Calculated properties

crystal & symmetry & functional & remark & result \\
\hline
Bi3Au3Ba & No. 176 & DFT (r2SCAN) & - & cell volume (Z = 2) 401.0 Å³ \\
ScV5C5 & P2/m & DFT (r2SCAN) & - & cell volume 677.2 Å³; number of formula units Z 6 \\
Ni3O4 & No. 74 & r²SCAN+U & - & cell volume (Z = 4) 273.8 Å³ \\
TiZrGe4 & No. 22 & vdW-DF3-opt1 & - & cell volume 403.1 Å³; number of atoms in the cell 24 \\
rocksalt yttrium monophosphide & - & r²SCAN+rVV10 & - & cell volume (8 atoms) 181.9 Å³; volume per atom 22.74 Å³ \\
A15 triniobium aluminide & No. 223 & PBE+D3 & - & cell volume 135.2 Å³; number of formula units Z 2; volume per atom 16.90 Å³ \\
InTi2YC & No. 123 & r²SCAN+SOC & - & cell volume (5 atoms) 89.36 Å³; volume per atom 17.87 Å³ \\
InTa4GeN2 & No. 187 & DFT (r2SCAN) & - & cell volume (Z = 1) 117.1 Å³ \\
Au2BC2 & No. 139 & DFT (PBEsol) & doubtful: it relaxed to a cell whose proportions differ from the given one's by over 8% & cell volume 126.8 Å³; number of formula units Z 2; volume per atom 12.68 Å³ \\
PbNbO3 & Pm-3m & DFT (PBEsol) & - & cell volume 65.75 Å³; number of atoms in the cell 5 \\
In2BaGe2As2 & No. 160 & r²SCAN+rVV10 & - & cell volume (hexagonal axes, 21 atoms) 584.9 Å³ \\
Ir4Cu5Pd & P2/m & DFT (r2SCAN) & - & cell volume (Z = 1) 131.5 Å³ \\
Ni9O10 & No. 12 & r²SCAN+U & - & cell volume (38 atoms) 357.6 Å³ \\
Pt2IBr3 & No. 1 & DFT (r2SCAN) & - & cell volume 366.9 Å³; number of atoms in the cell 12; volume per atom 30.57 Å³ \\
Ga3AlP2N2 & No. 139 & DFT (r2SCAN) & - & cell volume (16 atoms) 209.3 Å³; volume per atom 13.08 Å³ \\
Mg3MnFe2Pt6 & Cmmm & DFT (r2SCAN) & not the ground state & cell volume 359.6 Å³; number of atoms in the cell 24; volume per atom 14.98 Å³ \\
ZnBa3Sb2O9 & No. 194 & r²SCANh & - & cell volume 428.4 Å³; number of formula units Z 2 \\
CoTh2N3 & No. 71 & DFT (r2SCAN) & - & cell volume (Z = 2) 168.9 Å³; volume per atom 14.08 Å³ \\
Ti3Te4 & No. 166 & r²SCAN+rVV10 & - & cell volume (hexagonal axes) 552.6 Å³; number of atoms in the cell 21 \\
SiSn & No. 51 & GFN1-xTB (tight binding) & - & cell volume 107.6 Å³; number of formula units Z 2 \\
Ti2CH & No. 166 & PET-OMat-S (machine-learned potential) & - & cell volume (hexagonal axes, Z = 3) 119.9 Å³ \\
Al5Rh4Co & No. 83 & DFT (PBE) & - & cell volume 131.9 Å³; number of atoms in the cell 10 \\
Sn2Pu & No. 65 & DFT (PBEsol) & - & cell volume 149.1 Å³; number of atoms in the cell 6 \\
AlIn3N4H2Cl2 & No. 11 & HSE06+D3 & - & cell volume 331.2 Å³; number of formula units Z 2 \\
Ga2InTi3 & No. 123 & PET-OMAD-S (machine-learned potential) & - & cell volume 97.46 Å³; number of atoms in the cell 6; volume per atom 16.24 Å³ \\
NiTaHf2Si4 & No. 25 & DFT (PBEsol) & - & cell volume (Z = 1) 122.2 Å³ \\
W4S5Te3 & No. 6 & PBE+D3(BJ) & - & cell volume 239.6 Å³; number of formula units Z 1; volume per atom 19.97 Å³ \\
Zr3HfN & No. 221 & MACE-MPA-0 (machine-learned potential) & - & cell volume (Z = 1) 94.18 Å³; volume per atom 18.84 Å³ \\
CdRbGeAs2 & No. 2 & PET-MAD-S 1.6 (machine-learned potential) & - & cell volume (Z = 4) 559.9 Å³; volume per atom 28.00 Å³ \\
BaZn2InSn & I-4m2 & hybrid DFT (HSE06) & - & cell volume (10 atoms) 255.7 Å³ \\
InLiF4 & No. 88 & DFT (r2SCAN) & - & cell volume (24 atoms) 262.1 Å³ \\
Al4Co2Ir & No. 166 & vdW-DF & - & cell volume (hexagonal axes, 21 atoms) 299.6 Å³; volume per atom 14.26 Å³ \\